DFT results

compound & symmetry & method & result & experimental value \\
\hline
Pt8 Ru1 & I4/mmm & DFT-r2SCAN & hull distance 0.0 meV/atom; cohesive energy of the solid 5.76 eV per atom; density of states at the Fermi energy 0.92 per eV per atom; bare linear specific-heat coefficient γb 19.53 mJ/(mol K²); mass per unit volume 20.09 g/cm^3; E_form (SOC) -0.007 eV per atom & - \\
Sc6SbO12 & R-3 & DFT-r2SCAN & hull distance 52 meV/atom; cohesive energy of the solid 6.50 eV per atom; density of states at the Fermi energy 0.41 per eV per atom; bare linear specific-heat coefficient γb 18.1 mJ/(mol K²); mass per unit volume 4.48 g/cm^3; E_form (SOC) -3.297 eV per atom & - \\
Rh2 Ru1 Y5 & Pbam & DFT-r2SCAN & hull distance 50 meV/atom; cohesive energy of the solid 5.27 eV per atom; density of states at the Fermi energy 0.59 per eV per atom; bare linear specific-heat coefficient γb 11.12 mJ/(mol K²); mass per unit volume 6.54 g/cm^3 & - \\
Ca2 In2 Mg2 Sr1 & R-3m & DFT-r2SCAN & hull distance 30 meV/atom; cohesive energy of the solid 2.39 eV per atom; density of states at the Fermi energy 0.25 per eV per atom; bare linear specific-heat coefficient γb 4.06 mJ/(mol K²); mass per unit volume 3.38 g/cm^3 & - \\
Fe1 Ga2 Hf3 Zr3 & P-62m & DFT-r2SCAN & hull distance 79 meV/atom; cohesive energy of the solid 5.47 eV per atom; density of states at the Fermi energy 0.93 per eV per atom; bare linear specific-heat coefficient γb 19.62 mJ/(mol K²); mass per unit volume 9.51 g/cm^3; E_form (SOC) -0.310 eV per atom & - \\
stannite Cu2HgGeTe4 & - & r²SCAN+rVV10 & hull distance 1 meV/atom; cohesive energy of the solid 3.01 eV per atom; density of states at the Fermi energy 0.03 per eV per atom; bare linear specific-heat coefficient γb 0.56 mJ/(mol K²); mass per unit volume 6.71 g/cm^3; E_form (SOC) -0.123 eV per atom & density = 6.743 g/cm³ (tetragonal, calculated from X-ray cell) \\
C1 Ca2 Ir2 Si2 & C2/m & DFT-r2SCAN & hull distance 104 meV/atom; cohesive energy of the solid 5.77 eV per atom; density of states at the Fermi energy 0.50 per eV per atom; bare linear specific-heat coefficient γb 8.26 mJ/(mol K²); mass per unit volume 7.34 g/cm^3; E_form (SOC) -0.707 eV per atom & - \\
Nb2 Se4 V1 & C2/m & DFT-r2SCAN & hull distance 16 meV/atom; cohesive energy of the solid 5.00 eV per atom; density of states at the Fermi energy 0.31 per eV per atom; bare linear specific-heat coefficient γb 5.11 mJ/(mol K²); mass per unit volume 6.59 g/cm^3 & - \\
Ti3Mo2Pt & Cmmm & DFT-r2SCAN & hull distance 41 meV/atom; cohesive energy of the solid 5.64 eV per atom; density of states at the Fermi energy 0.74 per eV per atom; bare linear specific-heat coefficient γb 10.44 mJ/(mol K²); mass per unit volume 9.47 g/cm^3; E_form (SOC) -0.472 eV per atom & - \\
Co1 Ga3 Y3 & C2/m & DFT-r2SCAN & hull distance 42 meV/atom; cohesive energy of the solid 4.27 eV per atom; density of states at the Fermi energy 0.59 per eV per atom; bare linear specific-heat coefficient γb 9.66 mJ/(mol K²); mass per unit volume 5.88 g/cm^3 & - \\
Fe1 Ge1 Mn1 & Pnma & DFT-r2SCAN & hull distance 0.0 meV/atom; cohesive energy of the solid 4.08 eV per atom; density of states at the Fermi energy 0.31 per eV per atom; bare linear specific-heat coefficient γb 2.19 mJ/(mol K²); mass per unit volume 7.62 g/cm^3 & - \\
DyAl3 & Pm-3m & DFT-r2SCAN & hull distance 16 meV/atom; density of states at the Fermi energy 0.27 per eV per atom; bare linear specific-heat coefficient γb 2.52 mJ/(mol K²); mass per unit volume 5.33 g/cm^3 & DyAl3 (phase not stated): density = 5.267 g/cm³ (X-ray density) \\